{"formula": "rhombohedral Pd₄Al₃Si", "sg": "#146", "xc": "DFT-r2SCAN", "shear modulus of elasticity [GPa]": 74, "Young's modulus E [GPa]": 194}
{"formula": "orthorhombic Sr₂HfO₄", "sg": "#55", "xc": "DFT-r2SCAN", "net magnetic moment μ [Bohr magnetons per atom]": 0.0}
{"formula": "cubic LuPt₃O₄", "sg": "#223", "case": "no spin", "xc": "DFT-r2SCAN", "ΔHf [eV per atom]": -1.2}
{"formula": "double perovskite Ca₂ZnWO₆", "xc": "DFT-r2SCAN", "ρ_calc [g/cm³]": 6.07, "energy relative to the most stable decomposition products [meV per atom]": 11, "cohesive energy per atom [eV per atom]": 5.77}